Calculated properties

Task: estimate the r2SCAN meta-GGA result for YPdAuZn (R3m, No. 160).
Answer: Re(ε) at 633 nm -7.8 and ε2 at 633 nm 10

Task: estimate the r2SCAN meta-GGA result for TmMn₆Ge₆ (P6/mmm, No. 191).
Answer: Re(ε) at 633 nm 4.7 and ε2 at 633 nm 25

Q: What does r2SCAN meta-GGA give for Nb5Al3 (I4/mcm)?
A: The Re(ε) at 633 nm is 2.7 and the ε2 at 633 nm is 24.

Task: estimate the r2SCAN meta-GGA result for Ti₁₂Nb₆Ir (R-3, No. 148).
Answer: Re(ε) at 633 nm -6.0 and ε2 at 633 nm 31

Q: What does r2SCAN meta-GGA give for MgAg₆Zn₅ (Immm, No. 71)?
A: The Re(ε) at 633 nm is -11 and the ε2 at 633 nm is 4.0.

Task: estimate the r2SCAN meta-GGA result for Y₂NbRh₅Zn₂ (P4/mbm, No. 127).
Answer: Re(ε) at 633 nm -1.7 and ε2 at 633 nm 20

Q: What does r2SCAN meta-GGA give for ScRu₃B₄ (Cmcm, No. 63)?
A: The Re(ε) at 633 nm is 18 and the ε2 at 633 nm is 23.

Q: What does r2SCAN meta-GGA give for Cu2ZnSi (R-3m)?
A: The Re(ε) at 633 nm is -24 and the ε2 at 633 nm is 30.

Q: What does r2SCAN meta-GGA give for Mg₃AuGa₃ (C2/m, No. 12)?
A: The Re(ε) at 633 nm is -4.2 and the ε2 at 633 nm is 28.

Task: estimate the r2SCAN meta-GGA result for Y₃RhPt₂Zn₂In (Amm2, No. 38).
Answer: Re(ε) at 633 nm -3.7 and ε2 at 633 nm 12

Task: estimate the r2SCAN meta-GGA result for MgIn₆Sn₅ (Cmmm, No. 65).
Answer: Re(ε) at 633 nm -42 and ε2 at 633 nm 21

Task: estimate the r2SCAN meta-GGA result for Y₄PtZn₃ (P4/mmm, No. 123).
Answer: Re(ε) at 633 nm -1.5 and ε2 at 633 nm 15

Task: estimate the r2SCAN meta-GGA result for Mo₂Pd₃ (I4/mmm, No. 139).
Answer: Re(ε) at 633 nm -12 and ε2 at 633 nm 26

Q: What does r2SCAN meta-GGA give for Sr₆In₅Sn (Cmmm, No. 65)?
A: The Re(ε) at 633 nm is -8.4 and the ε2 at 633 nm is 9.9.

Q: What does r2SCAN meta-GGA give for YNi2GaSi (P4/nmm)?
A: The Re(ε) at 633 nm is -4.0 and the ε2 at 633 nm is 14.

Q: What does r2SCAN meta-GGA give for CaIr₂GeSi (I4mm, No. 107)?
A: The Re(ε) at 633 nm is 3.7 and the ε2 at 633 nm is 15.